Calculated properties

| Formula | Symmetry | Functional | Hyperbolic bandwidth [eV] | Mean imaginary part of the interband dielectric function from 800 to 2500 nm |
|---|---|---|---|---|
| LaPd3Al5 | Cmcm | r²SCAN | 0.00 | 44 |
| Sc₅Ga₂Ge₂ | Cmce, orthorhombic | r²SCAN | 0.00 | 38 |
| BaIn2Ga2 | I4/mmm | r²SCAN | 0.00 | 30 |
| ZrBi₄ | I-42m, tetragonal | r2SCAN+rVV10 | 0.00 | 45 |
| Ca2PtZn | Amm2 | r²SCAN | 0.00 | 26 |
| ScHf₃Zr₂ | P-62m, hexagonal | r²SCAN | 0.00 | 39 |
| Sc₂WFe₃ | P6₃/mmc, hexagonal | r²SCAN | 0.00 | 45 |
| Ni₂ZnGe | P4/mmm, tetragonal | r²SCAN | 0.00 | 14 |
| La₈CuIn₂ | C2/m, monoclinic | r²SCAN | 0.00 | 49 |
| La3Cu3Zn | Cmcm | r²SCAN | 0.00 | 60 |
| La₃Ag₂In | P4/mmm, tetragonal | r²SCAN | 0.00 | 33 |
| Sr2AgAu7 | P-4m2 | r²SCAN | 0.00 | 34 |
| La₂GaGe₃ | Fmmm, orthorhombic | r²SCAN | 0.00 | 42 |
| Mg₂Au₂Sb | P4/mbm, tetragonal | r²SCAN | 0.00 | 42 |
| La2Au4Zn5 | Fmmm | r²SCAN | 0.00 | 45 |
| Li₂Ag₂Al | C2/m, monoclinic | r²SCAN | 0.00 | 11 |
| SrIr2Al3 | Cmcm | r²SCAN | 0.00 | 39 |
| YSc4S4 | C2/m | r²SCAN | 0.00 | 35 |
| ordered Mg₀.₈Zn₀.₂ | I4/m, tetragonal | r²SCAN | 0.00 | 72 |
| B₁₃C₂ | R-3m, rhombohedral | r²SCAN | 0.05 | 8.2 |
| Sr2PdCu | P21/m | r²SCAN | 0.00 | 16 |
| Ba₃Ga₂Sn₇ | P2/m, monoclinic | r²SCAN | 0.00 | 40 |
| SrPd3Zn2 | P6/mmm | r²SCAN | 0.12 | 16 |
| EuCu₂ | Imma, orthorhombic | r²SCAN | 0.00 | 39 |
| Co₃Si | Pmmn, orthorhombic | r²SCAN | 0.00 | 43 |
| Fe₂Co₂Al | R-3m, rhombohedral | r²SCAN | 0.00 | 16 |
| Sc₃IrO | Cmcm, orthorhombic | r²SCAN | 0.00 | 29 |
| Rh6IrAl | P4/mmm | r²SCAN | 0.00 | 92 |
| Y2Ni2Cu3 | C2/m | r²SCAN | 0.00 | 42 |
| Mg₅In₃ | Fmmm, orthorhombic | r²SCAN | 0.00 | 52 |
| Sr₂Zn₄Ga₃Si | P-4m2, tetragonal | r²SCAN | 0.00 | 27 |
| CaRh₂In₂ | P4/mbm, tetragonal | r²SCAN | 0.00 | 23 |